Calculated properties

We ran r2SCAN+rVV10 on In₃SbTe₂ in I4/mmm and found that its states at the Fermi level per eV per atom of its element (In 5s) is 0.19, its states at the Fermi level per eV per atom of its element (In 5p) is 0.15, its states at the Fermi level per eV per atom of its element (Sb 5s) is 0.020, its states at the Fermi level per eV per atom of its element (Sb 5p) is 0.26, its states at the Fermi level per eV per atom of its element (Te 5s) is 0.020 and its states at the Fermi level per eV per atom of its element (Te 5p) is 0.19. When SrMn2(PO4)2 in R-3 is calculated with r2SCAN+U, the field gradient Vzz (Sr) is 0.96 ×10²¹ V/m², the field gradient's asymmetry (Sr) is 0.00, the quadrupole coupling size (Sr) is 7.09 MHz, the highest NQR line (Sr) is 1.18 MHz, the field gradient Vzz (Mn) is -0.42 ×10²¹ V/m² and the field gradient's asymmetry (Mn) is 0.00. When Ba2AsTe4 in P21/m is calculated with r2SCAN+rVV10, the elastic constant (C11) is 44.6 GPa, the elastic constant (C12) is 20.6 GPa, the elastic constant (C13) is 20.3 GPa, the elastic constant (C22) is 49.7 GPa, the elastic constant (C23) is 14.5 GPa and the elastic constant (C33) is 49.9 GPa. We ran r2SCAN with spin–orbit coupling on GaAs in P42/mnm (remark: The undoped crystal's own electrons and holes change the coefficient by 10 μV/K or more up to 10¹⁸ per cm³ at 900 K, and the second set's often at heavier doping and lower temperature too. Those values hang on the gap, and on giving electrons and holes the same relaxation time. r2SCAN usually makes a gap too narrow. HSE06 gives these bands a gap of 1.24 eV) and found that its undoped conductivity over relaxation time (600 K) is 0.00057 ×10¹⁸ per Ω m s and its undoped conductivity over relaxation time (900 K) is 0.022 ×10¹⁸ per Ω m s. We ran DFT-r2SCAN on V₅Zn₂Ga₂ in C2/m and found that its volume is 14.1 Å³/atom. We ran r2SCAN+rVV10 on SrIn(BF₄)F₂ in P1 and found that its quadrupole coupling size (In) is 369 MHz, its highest NQR line (In) is 60.2 MHz, its field gradient Vzz (B) is 0.39 ×10²¹ V/m², its field gradient's asymmetry (B) is 0.33, its quadrupole coupling size (B) is 0.386 MHz and its highest NQR line (B) is 0.197 MHz. We ran DFT-r2SCAN on FeCu₃Al₄ in P4/mmm and found that its formation energy is -0.22 eV/atom. When Sc₅SnBi₄ in I4/m is calculated with r2SCAN+rVV10, the states at the Fermi level per eV per atom of its element (Sc 3d) is 0.24, the states at the Fermi level per eV per atom of its element (Sn 5s) is 0.003, the states at the Fermi level per eV per atom of its element (Sn 5p) is 0.48, the states at the Fermi level per eV per atom of its element (Bi 6s) is 0.002 and the states at the Fermi level per eV per atom of its element (Bi 6p) is 0.19. We ran r2SCAN+rVV10 on HgAl₂Te₃S in P1 and found that its energy above hull is 52 meV/atom, its cohesive energy is 3.26 eV/atom, its density is 5.33 g/cm³ and its formation energy with spin-orbit coupling is -0.565 eV/atom. We ran SOGGA11 on AuGaTe₂ in I4̄2d and found that its lowest optical phonon at the zone centre (negative if imaginary) is 28.20 cm⁻¹. We ran r2SCAN+rVV10 with HSE06 band edges on an interstitial H atom in Bi₃InSn₂Se₈ in C2/m and found that its transition level above valence band (+1/0) is 0.65 eV and its transition level below conduction band (+1/0) is 0.00 eV. When PtIrTe₃ in R3̄m is calculated with r2SCAN+rVV10, the formation energy is -0.33 eV/atom. We ran DFT-r2SCAN on NbVCo in Cmcm (wavelength: 555, thickness: 200) and found that its yellowness b* is -1, its chroma C* is 1, its share of sunlight that a flat surface absorbs is 37 %, its transmittance of daylight through a film 200 nm thick is 0.00 %, its width of the hyperbolic range of photon energy is 0.00 eV and its contrast of the reflectance between polarisations at 555 nm is 1 points. We ran DFT-r2SCAN on Ga in place of In at the interface of Au(001) on InP(001) (0.72×10¹⁴ per cm²) (remark: an idealized interface; this method failed its lab check on Si and Ge) and found that its segregation energy (from the interior of InP) is -0.01 eV and its shift of the electron barrier (doped less clean) is 0.00 eV. We ran DFT-r2SCAN on Y3SbO7 in Cmcm and found that its shear modulus is 95.7 GPa, its Young's modulus is 242 GPa, its Poisson ratio is 0.26, its density is 5.72 g/cm³, its hydrostatic bulk modulus is 169 GPa and its universal anisotropy index is 0.04. We ran DFT-r2SCAN on KScTe₂O₈ in C2/c and found that its volume is 12.3 Å³/atom.